Simulation summary

At the r2SCAN+rVV10 level, VS2 (P63mc, no. 186) shows an E_above_hull of 30 meV per atom, a cohesive energy per atom of 4.73 eV/atom, a DOS at the Fermi level of 0.13 per eV per atom, a band value of the electronic specific heat coefficient of 0.93 mJ/(mol K²) and a calculated density of 3.57 g/cm3.